First-principles data

## TaRu3 (Pm-3m, No. 221)
DFT-PBEsol results
lowest optical phonon at the zone centre (negative if imaginary): 126.1 cm⁻¹
mean linear thermal expansion coefficient at 300 K: 7.455 10⁻⁶/K
mean Grüneisen parameter at 300 K: 2.405
heat capacity at constant pressure at 300 K: 99.80 J/(mol K)
entropy at 298.15 K: 139.60 J/(mol K)

## rock-salt titanium carbide (TiC) (Fm-3m, No. 225)
DFT-PBEsol results
mean linear thermal expansion coefficient at 300 K: 5.567 10⁻⁶/K
mean Grüneisen parameter at 300 K: 1.566
heat capacity at constant pressure at 300 K: 34.16 J/(mol K)
entropy at 298.15 K: 23.82 J/(mol K)
lab value: linear thermal expansion coefficient = 7.6 10⁻⁶/K (298 to 1123 K), heat capacity = 8.04 cal/(mol K) (293 K), standard entropy = 24.27 J/(mol K) (298 K)

## rock-salt cesium fluoride (CsF) (Fm-3m, No. 225)
PET-OMAD-S (machine-learned potential) results
mean linear thermal expansion coefficient at 300 K: 36.85 10⁻⁶/K
mean Grüneisen parameter at 300 K: 1.819
heat capacity at constant pressure at 300 K: 51.58 J/(mol K)
entropy at 298.15 K: 94.16 J/(mol K)
lab value: linear thermal expansion coefficient = 32 10⁻⁶/K (NaCl type), Grüneisen parameter = 1.49 (expansion), heat capacity = 52 J/(mol K) (298 K), standard entropy = 92.8 J/(mol K) (298 K)

## Ti4C3N (Pm-3m, No. 221)
PBEsol, quasi-harmonic to first order, at constant pressure, with the electrons' part, if any results
heat capacity at constant pressure at 300 K by PBEsol: 138.4 J/(mol K)

## Li4Rh7P6 (Im-3m, No. 229)
a learned potential, quasi-harmonic to first order, at constant pressure, on a structure that the potential relaxed and DFT didn't results
heat capacity at constant pressure at 300 K by a learned potential: 374 J/(mol K)

## Ba2PbTeO6 (R-3), element: Te
PBEsol, harmonic results
ratio of the lowest phonon gap's upper edge to its lower (1 if there is no gap) by PBEsol: 1.17
zero-point energy by PBEsol: 48.0 meV per atom
vibrational entropy at 298 K by PBEsol: 300 J/(mol K)
harmonic heat capacity at 298 K by PBEsol: 211 J/(mol K)
mean frequency of Te's vibrations by PBEsol: 241 cm⁻¹

## rutile magnesium fluoride (MgF2) (P42/mnm, No. 136)
DFT-PBEsol results
lowest optical phonon at the zone centre (negative if imaginary): 84.21 cm⁻¹
mean linear thermal expansion coefficient at 300 K: 9.836 10⁻⁶/K
thermal expansion coefficient across the c axis at 300 K: 8.084 10⁻⁶/K
thermal expansion coefficient along the c axis at 300 K: 13.34 10⁻⁶/K
mean Grüneisen parameter at 300 K: 0.936
heat capacity at constant pressure at 300 K: 61.56 J/(mol K)
lab value: linear thermal expansion coefficient = 11.5 10⁻⁶/K, linear thermal expansion coefficient = 8.9 10⁻⁶/K (in the basal plane), linear thermal expansion coefficient = 14 10⁻⁶/K (tetragonal, along c), Grüneisen parameter = 1.02 (298 K), heat capacity = 61.59 J/(mol K) (sellaite, 298 K)

## Ba2MgS2F2 (I-4m2, No. 119)
PBEsol, harmonic results
ratio of the lowest phonon gap's upper edge to its lower (1 if there is no gap) by PBEsol: 1
zero-point energy by PBEsol: 33.2 meV per atom
vibrational entropy at 298 K by PBEsol: 229.6 J/(mol K)
harmonic heat capacity at 298 K by PBEsol: 162.4 J/(mol K)

## Li2SiN2 (I-42d)
a learned potential, harmonic, at constant volume, on a structure that the potential relaxed and DFT didn't results
harmonic heat capacity at 298 K by a learned potential: 77.5 J/(mol K)

## Heusler YAu2In
PET-OMAD-S (machine-learned potential) results
lowest optical phonon at the zone centre (negative if imaginary): 69.06 cm⁻¹
mean linear thermal expansion coefficient at 300 K: 16.99 10⁻⁶/K
mean Grüneisen parameter at 300 K: 2.555
heat capacity at constant pressure at 300 K: 101.64 J/(mol K)
entropy at 298.15 K: 196.64 J/(mol K)

## Cd4SeS3 (Cm)
DFT-PBEsol results
mean linear thermal expansion coefficient at 300 K: 2.903 10⁻⁶/K
mean Grüneisen parameter at 300 K: 0.338
heat capacity at constant pressure at 300 K: 187.36 J/(mol K)
entropy at 298.15 K: 306.08 J/(mol K)

## AlB2-type titanium diboride
PBEsol with the coupling to phonons results
Sommerfeld coefficient γ: 1.14 mJ/(mol K²)
lab value: Sommerfeld coefficient = 1.401 mJ/(mol K²)

## niobium monocarbide (NbC) (P-6m2, No. 187)
DFT-PBEsol results
lowest optical phonon at the zone centre (negative if imaginary): 500.2 cm⁻¹
mean linear thermal expansion coefficient at 300 K: 6.554 10⁻⁶/K
thermal expansion coefficient across the c axis at 300 K: 6.694 10⁻⁶/K
thermal expansion coefficient along the c axis at 300 K: 6.274 10⁻⁶/K
mean Grüneisen parameter at 300 K: 1.907
heat capacity at constant pressure at 300 K: 40.48 J/(mol K)
lab value: NbC (B1, Fm-3m): heat capacity = 36.8 J/(mol K); NbC (Fm-3m): linear thermal expansion coefficient = 6.65 10⁻⁶/K (293 to 1373 K), linear thermal expansion coefficient = 6.5 10⁻⁶/K (298 K); NbC (fcc (γ), Fm-3m): linear thermal expansion coefficient = 6.6 10⁻⁶/K

## L10 TiGa
r²SCAN, harmonic, at constant volume results
harmonic heat capacity at 298 K by r2SCAN: 46.0 J/(mol K)

## ordered K0.5Na0.5BO2 (R3, No. 146), element: Na
a learned potential, harmonic, on a structure that the potential relaxed and DFT didn't results
ratio of the lowest phonon gap's upper edge to its lower (1 if there is no gap) by a learned potential: 1.37
zero-point energy by a learned potential: 97.1 meV per atom
vibrational entropy at 298 K by a learned potential: 77.2 J/(mol K)
mean frequency of Na's vibrations by a learned potential: 154 cm⁻¹
root-mean-square displacement of Na along one axis at 298 K by a learned potential: 0.157 Å

## rhombohedral perovskite LAO (LaAlO3)
PET-MAD, by thermodynamic integration results
melting point by a universal potential: 2059 K
heat of fusion by a universal potential: 100.0 kJ/mol
change of volume on melting by a universal potential: 30.7 %
lab value: melting point = 2180 °C (rhombohedral perovskite)